* copper disulfide (100) [Pa-3] covered by PtSb(10-10) [P6_3/mmc], fit 2: r2SCAN+rVV10 W_sep 0.719 J m-2, shortest interfacial contact distance 2.59 Å, work function of the film minus that of the substrate -0.607 eV
* W2S3Se in R3m, R3m atomic arrangement with 15% mixed pairs: HISS+SOC calculated direct gap Eg,dir 1.131 eV